formula  space group  functional  layer spacing in the crystal [Å]  shortest contact between layers [Å]
La2N  P-3m1  r2SCAN+rVV10  6.57  4.27
CaC  C2/m  r2SCAN+rVV10  6.64  4.10